CsCl-type ruthenium monosilicide (Pm-3m) by DFT (LDA) -> volume of the conventional unit cell (2 atoms) 24.23 Å³, volume per atom 12.12 Å³
KEuPSe4 (P21/m) by BEEF-vdW -> volume of the conventional unit cell 439.6 Å³, number of formula units Z 2, volume per atom 31.40 Å³
KLiO2 (P63/mmc) by DFT-PBEsol -> volume of the conventional unit cell 105.6 Å³, number of formula units Z 2
kalsilite (KAlSiO4) (P63) by DFT-r2SCAN -> volume of the conventional unit cell 201.8 Å³, number of formula units Z 2, volume per atom 14.41 Å³